First-principles data

CsSn$_{2}$F$_{5}$ (I4/mmm), in the CsPb$_{2}$F$_{5}$ lattice; r²SCAN; lowest optical-branch frequency at the BZ center (negative for an imaginary mode): -224.6 cm-1; mean electronic dielectric constant ε$_{∞}$: 3.376; isotropically averaged refractive index n(λ → ∞): 1.837; birefringence (n$_{e}$ − n$_{o}$): -0.145